First-principles data

## Cr3Pd12Zn (P4/mmm, No. 123)
r²SCAN results
3d-projected local density of states at the Fermi level per eV per chromium atom: 1.59
4d-projected local density of states at the Fermi level per eV per palladium atom: 1.10
3d-projected local density of states at the Fermi level per eV per zinc atom: 0.008